Compound	Symmetry	Theory	Result
AuAl8	I4/mmm	GGA-PBEsol	volume of the conventional unit cell 291.2 Å³; number of formula units Z 2; volume per atom 16.18 Å³
SrPdO3	P6322	SevenNet-0 (machine-learned potential)	unit cell volume (Z = 2) 157.5 Å³
half-Heusler titanium cobalt antimonide	-	optB86b-vdW	cell volume (12 atoms) 200.4 Å³; volume per atom 16.70 Å³
KSbSe2	C2/c	r²SCAN+rVV10	unit-cell volume 514.4 Å³; number of atoms in the cell 16; volume per atom 32.15 Å³
Hf2Ta6Si3Ge	C2	r²SCAN	unit cell volume 401.1 Å³; number of formula units Z 2; volume per atom 16.71 Å³
Sn4Se5S3	Pm	r²SCAN+rVV10	unit cell volume 303.5 Å³; number of formula units Z 1
Hf3ZrS5Se3	Cm	PET-OMat-S+D3(BJ) (machine-learned potential)	unit cell volume 546.1 Å³; number of formula units Z 2; volume per atom 22.75 Å³
Cu2InAlO4	P2/m	GGA-PBEsol	volume of the conventional unit cell 94.00 Å³; number of formula units Z 1
Ge5SSe3Te	R3m	HSEsol+SOC	conventional cell volume (hexagonal axes) 674.3 Å³; number of atoms in the cell 30
K2Ga4O7	P-31m	r²SCAN	cell volume 154.6 Å³; number of formula units Z 1
Co2MnSn	Fm-3m	r²SCAN+D4	conventional cell volume 208.8 Å³; number of atoms in the cell 16; volume per atom 13.05 Å³
CsGeAsCl6	P312	r²SCAN+rVV10	volume of the conventional unit cell 297.2 Å³; number of atoms in the cell 9